Simulation summary

ScPtGa in Pnma, (001) surface, ending in Sc over Pt by r2SCAN -> outward shift δz of outer Sc atoms with respect to mid-slab -0.38 angstrom
LaNiPtGa2 in P4/nmm, (100) surface, ending in LaNiPtGa2 over LaNiPtGa2 by r2SCAN -> outward shift δz of outer La atoms with respect to mid-slab -0.23 angstrom, outward shift δz of outer Ni atoms with respect to mid-slab -0.33 angstrom, outward shift δz of outer Pt atoms with respect to mid-slab -0.06 angstrom, outward shift δz of outer Ga atoms with respect to mid-slab 0.10 angstrom